compound & symmetry & theory & G-modulus [GPa] & Young modulus [GPa] & Poisson ratio & calculated density [g cm⁻³] & bulk modulus of elasticity [GPa] & universal anisotropy factor A$_{U}$ \\
\hline
La$_{3}$Ru$_{3}$Zn$_{8}$ & Immm & r²SCAN & 26.8 & 71.5 & 0.34 & 7.75 & 71.5 & 1.2 \\